First-principles data

the study of a defect in HSE06 (with r²SCAN's lattice and size correction) run on Rb2ZnSiTe4 [I-42m], Te vacancy finished: EC − ED (HSE06) = 1.07 eV, HSE06 energy separation between the deepest anion vacancy level and the nearer band edge = 0.89 eV